Within DFT (PBE), tetragonal Mn4IrSi7 [I-4m2, No. 119] is found to have a magnetic moment of 0.00 μB/formula unit.

hexagonal Co7Pt [P-6m2, No. 187] was studied in r2SCAN meta-GGA, where its total magnetic moment equals 13.14 μB per formula unit.

Within DFT (PBE), CsCl-type KI is found to have a total magnetic moment per formula unit of 0.00 μ_B.

rhombohedral VO3 [R-3m, No. 166] was studied in MS-PBEl, where its total magnetic moment per formula unit equals 0.00 μB.

Within PBE+U, GeMn4O7 [P63] is found to have a total spin moment of 0.00 μB per formula unit.

Within HSE06+D3, orthorhombic MgTe [Cmcm, No. 63] is found to have a magnetic moment per formula unit of 0.00 μB.

orthorhombic Ba2PbTiO6 [Amm2, No. 38] was studied in HSE06 hybrid DFT, where its total spin moment equals 0.00 μB/formula unit.

Within BLYP, Sc2MnIr2NiAl2 [P-4m2] (remark: another spin order may be lower) is found to have a magnetic moment of 1.56 μB/formula unit.

rhombohedral Li3Ni3OF7 [R3m, No. 160] was studied in r2SCAN meta-GGA (remark: other calculations of this phase find no net moment), where its total spin moment per formula unit equals 5.99 μB.

Within r2SCAN meta-GGA, orthorhombic BaPd3Si5 [Pmmn, No. 59] is found to have a total magnetic moment per formula unit of 0.00 μB.

monoclinic K2Fe2ZnO4 [C2/c, No. 15] was studied in r2SCAN meta-GGA, where its net moment equals 0.00 μB/formula unit.

Within r2SCAN meta-GGA, orthorhombic Cu2MnSe4 [Imma, No. 74] is found to have a total magnetic moment of 2.77 μB per formula unit.

MgB2O4 [Pbcn] was studied in r2SCAN meta-GGA, where its magnetic moment equals 0.00 μB/formula unit.

Within r2SCAN meta-GGA, trigonal Au2Ti4N3 [P-3m1, No. 164] is found to have a magnetic moment per formula unit of 0.00 μB.

orthorhombic Sc13Ge16 [Cmmm, No. 65] was studied in r2SCAN meta-GGA, where its magnetic moment equals 0.00 μB/formula unit.

Within r2SCAN meta-GGA, tetragonal NaMnBi [P4/nmm, No. 129] is found to have a total magnetic moment of 0.00 μB/formula unit.

cubic GdPdBi [F-43m, No. 216] was studied in optB86b-vdW (remark: in its own antiferromagnetic order), where its total magnetic moment per formula unit equals 0.00 μ_B.

Within r2SCAN+U, monoclinic KFe2O3 [P2_1/m, No. 11] (remark: the magnetic order is undecided) is found to have a total magnetic moment of 1.00 μB per formula unit.

Within r2SCAN+rVV10, triclinic MgRu3Si4 [P-1, No. 2] is found to have a net magnetic moment of 0.00 μB/formula unit.

Within r2SCAN+rVV10, tetragonal CaAg6Ge2 [P4/mmm, No. 123] is found to have a total spin moment of 0.00 μB per formula unit.

Within r2SCAN+rVV10, CsBiCl2F2 [Cmcm] is found to have a magnetic moment of 0.00 μB per formula unit.

rhombohedral Ag4SnTeSe2 [R-3m, No. 166] was studied in r2SCAN+rVV10, where its net magnetic moment equals 0.00 μB per formula unit.

Within r2SCAN meta-GGA, trigonal LiBaAlSb2 [P3m1, No. 156] is found to have a total magnetic moment per formula unit of 0.00 μB.

trigonal Ba2GaNbO6 [P-3m1, No. 164] was studied in r2SCAN meta-GGA, where its net moment per formula unit equals 0.00 μB.

orthorhombic SrCa3O4 [Cmmm, No. 65] was studied in DFT (PBEsol), where its magnetic moment equals 0.00 μB/formula unit.

Within r2SCAN meta-GGA, cubic VCoRhZn [F-43m, No. 216] is found to have a net moment of 0.00 μB/formula unit.

tetragonal MgHgSe2 [P-4m2, No. 115] was studied in r2SCAN+rVV10, where its magnetic moment equals 0.00 μB/formula unit.

CrVO4-type FeVO4 was studied in PBE+U, where its net moment equals 0.00 μB/formula unit.

tetragonal AlVO4 [P4_2/mmc, No. 131] was studied in r2SCAN meta-GGA, where its net magnetic moment equals 0.00 μB/formula unit.

Ga2Te3 [Cc] was studied in r2SCANh, where its magnetic moment equals 0.00 μB/formula unit.

cubic Sc6Ti21C26 [Fm-3m, No. 225] was studied in DFT (PBEsol) (remark: the magnetic order is undecided), where its magnetic moment equals 0.99 μB per formula unit.

Within r2SCAN+U, NaMn2O4 [P-1] is found to have a magnetic moment of 0.00 μB per formula unit.